Computed values

Task: estimate the r2SCAN+rVV10 result for AgSb2Te3 (Immm).
Answer: imaginary dielectric function ε2 (interband only) at 0.5 eV 39, imaginary dielectric function ε2 (interband only) at 0.75 eV 29, imaginary dielectric function ε2 (interband only) at 1 eV 46, imaginary dielectric function ε2 (interband only) at 1.25 eV 61, imaginary dielectric function ε2 (interband only) at 1.5 eV 51 and imaginary dielectric function ε2 (interband only) at 2 eV 33